Zr-Nb-Ta amorphous alloy (29 at.% Nb and 21 at.% Ta, balance Zr)
functional: r²SCAN
remark: a learned potential made the glass; some cells are partly ordered; this method failed its lab check
thermal conductivity k at 300 K: 6.26 W/m-K
electronic thermal conductivity at 300 K: 5.70 W/m-K
vibrational thermal conductivity at 300 K: 0.57 W/m-K